## CuFeCr4S8 (F-43m)
r2SCAN meta-GGA results
mean linear CTE at 300 K: 8.1 ×10⁻⁶ K⁻¹
mean αL (300–1000 K): 9.0 ×10⁻⁶ K⁻¹
fully quasi-harmonic thermal expansion coefficient at 300 K: 8.4 ×10⁻⁶ K⁻¹
mean Gruneisen coefficient γ(300 K): 1.08
thermal pressure coefficient at 300 K: 2.3 MPa/K
ZPE-induced relative change in equilibrium volume: 0.55 % of volume

## L21-Ni2TiAl
r2SCAN meta-GGA results
mean linear CTE at 300 K: 10.8 ×10⁻⁶ K⁻¹
mean αL (300–1000 K): 11.6 ×10⁻⁶ K⁻¹
fully quasi-harmonic thermal expansion coefficient at 300 K: 11.4 ×10⁻⁶ K⁻¹
electronic thermal expansion coefficient αel: 0.1 ×10⁻⁶ K⁻¹
mean Gruneisen coefficient γ(300 K): 1.87
thermal pressure coefficient at 300 K: 5.7 MPa/K

## B20 RuSi
r2SCAN meta-GGA results
mean linear CTE at 300 K: 5.6 ×10⁻⁶ K⁻¹
mean αL (300–1000 K): 6.2 ×10⁻⁶ K⁻¹
fully quasi-harmonic thermal expansion coefficient at 300 K: 5.7 ×10⁻⁶ K⁻¹
mean Gruneisen coefficient γ(300 K): 1.35
thermal pressure coefficient at 300 K: 3.7 MPa/K
ZPE-induced relative change in equilibrium volume: 0.36 % of volume

## Ni3Ga7 (Im-3m)
r2SCAN meta-GGA results
mean linear CTE at 300 K: 13.5 ×10⁻⁶ K⁻¹
mean αL (300–1000 K): 14.0 ×10⁻⁶ K⁻¹
fully quasi-harmonic thermal expansion coefficient at 300 K: 14.5 ×10⁻⁶ K⁻¹
mean Gruneisen coefficient γ(300 K): 1.72
thermal pressure coefficient at 300 K: 4.6 MPa/K
ZPE-induced relative change in equilibrium volume: 0.51 % of volume

## antiperovskite Ti3InC (Pm-3m)
r2SCAN meta-GGA results
mean linear CTE at 300 K: 7.1 ×10⁻⁶ K⁻¹
mean αL (300–1000 K): 8.2 ×10⁻⁶ K⁻¹
fully quasi-harmonic thermal expansion coefficient at 300 K: 7.3 ×10⁻⁶ K⁻¹
electronic thermal expansion coefficient αel: 0.2 ×10⁻⁶ K⁻¹
mean Gruneisen coefficient γ(300 K): 1.39
thermal pressure coefficient at 300 K: 3.3 MPa/K

## hexagonal YSi2
r2SCAN meta-GGA results
mean linear CTE at 300 K: 22.0 ×10⁻⁶ K⁻¹
fully quasi-harmonic thermal expansion coefficient at 300 K: 30.0 ×10⁻⁶ K⁻¹
electronic thermal expansion coefficient αel: 0.1 ×10⁻⁶ K⁻¹
mean Gruneisen coefficient γ(300 K): 2.90
thermal pressure coefficient at 300 K: 5.8 MPa/K
ZPE-induced relative change in equilibrium volume: 0.79 % of volume
experiment: YSi2 (phase not stated): linear thermal expansion coefficient = 7.8 10⁻⁶/K

## Nb5Pd4P4 (I4/m)
r2SCAN meta-GGA results
mean linear CTE at 300 K: 8.7 ×10⁻⁶ K⁻¹
mean αL (300–1000 K): 9.3 ×10⁻⁶ K⁻¹
fully quasi-harmonic thermal expansion coefficient at 300 K: 9.2 ×10⁻⁶ K⁻¹
mean Gruneisen coefficient γ(300 K): 2.03
thermal pressure coefficient at 300 K: 5.1 MPa/K
ZPE-induced relative change in equilibrium volume: 0.40 % of volume